Simulation summary

Y6AsP3S2 (C2/m, monoclinic) / r2SCAN / DOS-weighted average of E − EF over occupied P 3p states: -3.23 eV / n(S 3p) per atom summed over filled states: 4.7 / DOS-weighted average of E − EF over occupied S 3p states: -5.00 eV
In2Nb3Se4S2 (P-6m2, hexagonal) / r²SCAN+rVV10 / DOS-weighted average of E − EF over occupied Se 4p states: -3.12 eV / n(S 3p) per atom summed over filled states: 4.5 / DOS-weighted average of E − EF over occupied S 3p states: -4.04 eV
Sr2MnInTe5 (Cmc21) / r²SCAN+rVV10 / DOS-weighted average of E − EF over occupied Te 5s states: -10.61 eV / n(Te 5p) per atom summed over filled states: 4.8 / DOS-weighted average of E − EF over occupied Te 5p states: -2.09 eV
Zr4C3As (P63/mmc, hexagonal) / r2SCAN / DOS-weighted average of E − EF over occupied As 4p states: -3.08 eV
Na2PuAgSb2 (Pmc21, orthorhombic) / r²SCAN+rVV10 / DOS-weighted average of E − EF over occupied Sb 5s states: -9.17 eV / n(Sb 5p) per atom summed over filled states: 4.0 / DOS-weighted average of E − EF over occupied Sb 5p states: -2.08 eV
Y4Bi2PTe (P2/m) / r²SCAN+rVV10 / DOS-weighted average of E − EF over occupied P 3p states: -3.22 eV / n(Te 5s) per atom summed over filled states: 1.6 / DOS-weighted average of E − EF over occupied Te 5s states: -12.78 eV / n(Te 5p) per atom summed over filled states: 4.5 / DOS-weighted average of E − EF over occupied Te 5p states: -4.46 eV
Y8SiSe3S4 (R-3m, rhombohedral) / r2SCAN / DOS-weighted average of E − EF over occupied S 3p states: -5.50 eV
Sn4TeSe3 (Pm, monoclinic) / r²SCAN+rVV10 / DOS-weighted average of E − EF over occupied Te 5p states: -3.40 eV / n(Se 4p) per atom summed over filled states: 4.5 / DOS-weighted average of E − EF over occupied Se 4p states: -3.65 eV
Y2ZrAs3 (I4/mmm, tetragonal) / r2SCAN / DOS-weighted average of E − EF over occupied As 4p states: -3.22 eV
BaNiScS3 (Cmcm, orthorhombic) / r2SCAN / DOS-weighted average of E − EF over occupied S 3p states: -3.83 eV
Sc8CP3Te3 (R-3m, rhombohedral) / r2SCAN / DOS-weighted average of E − EF over occupied Te 5s states: -12.24 eV / n(Te 5p) per atom summed over filled states: 4.7 / DOS-weighted average of E − EF over occupied Te 5p states: -3.83 eV
K3Cr2HfSe6 (C2/m) / r²SCAN+rVV10 / DOS-weighted average of E − EF over occupied Se 4p states: -3.70 eV
La4PtPTe2 (P2/m, monoclinic) / r²SCAN+rVV10 / DOS-weighted average of E − EF over occupied P 3p states: -2.45 eV / n(Te 5s) per atom summed over filled states: 1.6 / DOS-weighted average of E − EF over occupied Te 5s states: -11.67 eV / n(Te 5p) per atom summed over filled states: 4.4 / DOS-weighted average of E − EF over occupied Te 5p states: -3.35 eV
Ti2Nb4C3P3 (C2/c, monoclinic) / r2SCAN / DOS-weighted average of E − EF over occupied P 3p states: -3.98 eV
Nb2PtSe4S2 (C2/m) / r²SCAN+rVV10 / DOS-weighted average of E − EF over occupied S 3p states: -3.33 eV
RbCuAm2S4 (Cmcm, orthorhombic) / r2SCAN / DOS-weighted average of E − EF over occupied Am 5f states: -0.68 eV / n(S 3p) per atom summed over filled states: 4.7 / DOS-weighted average of E − EF over occupied S 3p states: -3.00 eV
Y3SbAs2 (P-3m1, trigonal) / r²SCAN+rVV10 / DOS-weighted average of E − EF over occupied As 4s states: -10.56 eV / n(As 4p) per atom summed over filled states: 4.0 / DOS-weighted average of E − EF over occupied As 4p states: -2.49 eV
La2RhAgBi4 (P-4m2, tetragonal) / r²SCAN+rVV10 / DOS-weighted average of E − EF over occupied Ag 4d states: -5.43 eV / n(Bi 6s) per atom summed over filled states: 1.7 / DOS-weighted average of E − EF over occupied Bi 6s states: -11.00 eV / n(Bi 6p) per atom summed over filled states: 3.3 / DOS-weighted average of E − EF over occupied Bi 6p states: -2.61 eV
La8SnBi3Te4 (R-3m) / r²SCAN+rVV10 / DOS-weighted average of E − EF over occupied Te 5s states: -12.06 eV / n(Te 5p) per atom summed over filled states: 4.4 / DOS-weighted average of E − EF over occupied Te 5p states: -3.84 eV
YSc2InC (P4/mmm, tetragonal) / r2SCAN / DOS-weighted average of E − EF over occupied In 5p states: -1.38 eV / n(C 2p) per atom summed over filled states: 3.5 / DOS-weighted average of E − EF over occupied C 2p states: -2.26 eV
RbCuPuTeSe2 (P21/m, monoclinic) / r²SCAN+rVV10 / DOS-weighted average of E − EF over occupied Se 4p states: -2.46 eV
CsEuAg2Te4 (P4mm, tetragonal) / r²SCAN+rVV10 / DOS-weighted average of E − EF over occupied Eu 4f states: -0.23 eV / n(Te 5s) per atom summed over filled states: 1.8 / DOS-weighted average of E − EF over occupied Te 5s states: -11.26 eV / n(Te 5p) per atom summed over filled states: 4.5 / DOS-weighted average of E − EF over occupied Te 5p states: -2.75 eV
U2Cr30P19 (P-6, hexagonal) / r2SCAN / DOS-weighted average of E − EF over occupied P 3p states: -4.74 eV
LaMgSb2 (P4/nmm, tetragonal) / r²SCAN+rVV10 / DOS-weighted average of E − EF over occupied Sb 5p states: -3.10 eV